Sr4ZrN4 in P-1, no. 2, T = 300 K
functional: DFT (r2SCAN)
upper cut-off frequency enclosing 50% of the integrated spectral thermal conductivity κ(ω) for 100 nm grains: 60 1/cm
upper cut-off frequency enclosing 90% of the integrated spectral thermal conductivity κ(ω) for 100 nm grains: 175 1/cm

NaScGe2O6 in C2/c, no. 15, T = 300 K
functional: DFT (r2SCAN)
upper cut-off frequency enclosing 50% of the integrated spectral thermal conductivity κ(ω) for 100 nm grains: 78 1/cm
upper cut-off frequency enclosing 90% of the integrated spectral thermal conductivity κ(ω) for 100 nm grains: 311 1/cm

epsilon-tricobalt nitride, T = 300 K
functional: DFT (r2SCAN)
upper cut-off frequency enclosing 50% of the integrated spectral thermal conductivity κ(ω) for 100 nm grains: 118 1/cm
upper cut-off frequency enclosing 90% of the integrated spectral thermal conductivity κ(ω) for 100 nm grains: 212 1/cm

Mn2Fe(PO4)3 in C2/c, no. 15, T = 300 K
functional: r²SCAN+U
upper cut-off frequency enclosing 90% of the integrated spectral thermal conductivity κ(ω) for 100 nm grains: 369 1/cm

AlTaO4 (aluminum tantalate) in Pnc2, no. 30, T = 300 K
functional: DFT (r2SCAN)
upper cut-off frequency enclosing 50% of the integrated spectral thermal conductivity κ(ω) for 100 nm grains: 97 1/cm
upper cut-off frequency enclosing 90% of the integrated spectral thermal conductivity κ(ω) for 100 nm grains: 348 1/cm

BaLaCuS3 in Pnma, no. 62, T = 600 K
functional: r²SCAN+rVV10
upper cut-off frequency enclosing 50% of the integrated spectral thermal conductivity κ(ω) for 100 nm grains: 47 1/cm
upper cut-off frequency enclosing 90% of the integrated spectral thermal conductivity κ(ω) for 100 nm grains: 120 1/cm

As2P in C2/m, no. 12, T = 600 K
functional: r²SCAN+rVV10
upper cut-off frequency enclosing 50% of the integrated spectral thermal conductivity κ(ω) for 100 nm grains: 63 1/cm
upper cut-off frequency enclosing 90% of the integrated spectral thermal conductivity κ(ω) for 100 nm grains: 133 1/cm

Li4SrP2 in R-3m, no. 166, T = 300 K
functional: DFT (r2SCAN)
upper cut-off frequency enclosing 50% of the integrated spectral thermal conductivity κ(ω) for 100 nm grains: 93 1/cm
upper cut-off frequency enclosing 90% of the integrated spectral thermal conductivity κ(ω) for 100 nm grains: 238 1/cm